Calculated properties

Formula  Symmetry  Case  Method  Remark  Result
Fe$_2$SiO$_4$  R-3  -  r2SCAN+U  -  mean Bader basin volume V$_{Bader}$ of Fe 8.9 Å^3; mean Bader basin volume V$_{Bader}$ of Si 2.9 Å^3; mean Bader basin volume V$_{Bader}$ of O 12.4 Å^3
Na$_2$LiPuBr$_6$  R3  -  r2SCAN+U  -  magnetic moment at the Pu site 4.80 μB
chalcopyrite AgInS2  I-42d  Sn on In's site, in the growth that favours it most  r2SCAN with HSE06 band edges  further charges may be stable  formation energy with the Fermi level at midgap 0.11 eV
ordered CdSe$_{0.25}$S$_{0.75}$  R3m  -  r2SCAN + spin-orbit coupling  -  magnitude of the valence-band spin splitting 0.00 meV; SOC-induced conduction-band spin splitting 0.00 meV